## In2Ga4O9 [P-3c1], at 300 K
r2SCAN results
frequency below which heat is carried in 100 nm grains (50%): 85 cm-1
frequency below which heat is carried in 100 nm grains (90%): 210 cm-1

## Ba4LaBi3O12 [Im-3m]
r2SCAN results
colour CIELAB (L*): 49
colour CIELAB (a*): -4
colour CIELAB (b*): 1
colour CIELAB (C*): 4